{"compound": "a-Ge9As16Te29Se46 (at.%)", "method": "r2SCAN+rVV10", "remark": "a learned potential made the glass", "density (d) [g cm⁻³]": 4.793, "E-modulus [GPa]": 16.922, "average coordination number": 2.377, "average distance between bonded atoms [Å]": 2.510, "formation energy per atom [eV per atom]": -0.028}